{"compound": "Ba2H3F", "space_group": "Pmc21", "method": "r2SCAN shifted to the HSE06 gap", "static index of refraction (electronic only)": 1.84, "electronic part of the relative permittivity (εel)": 3.39, "refractive index at a wavelength of 589 nm": 1.89, "long-wavelength refractive-index anisotropy": 0.032, "refractive-index anisotropy at 589 nm": 0.038, "constringence": 24}
{"compound": "HgCdCl4", "space_group": "C2/m", "method": "r2SCAN+rVV10 shifted to the HSE06 gap", "static index of refraction (electronic only)": 1.94, "electronic part of the relative permittivity (εel)": 3.77, "refractive index at a wavelength of 589 nm": 1.99, "long-wavelength refractive-index anisotropy": 0.050, "refractive-index anisotropy at 589 nm": 0.053, "constringence": 27}
{"compound": "rubidium cerium samarium selenide Rb2CeSm2Se6", "space_group": "C2/m", "method": "r2SCAN+rVV10 shifted to the HSE06 gap", "static index of refraction (electronic only)": 2.30, "electronic part of the relative permittivity (εel)": 5.28, "refractive index at a wavelength of 589 nm": 2.60, "long-wavelength refractive-index anisotropy": 0.243, "refractive-index anisotropy at 589 nm": 0.475, "optical absorption edge at 1 μm⁻¹ (direct transitions only) [eV]": 2.30}
{"compound": "YBa2HO3", "space_group": "P4/nmm", "method": "r2SCAN shifted to the HSE06 gap", "static index of refraction (electronic only)": 1.91, "electronic part of the relative permittivity (εel)": 3.64, "refractive index at a wavelength of 589 nm": 1.95, "long-wavelength refractive-index anisotropy": 0.034, "refractive-index anisotropy at 589 nm": 0.036, "constringence": 30}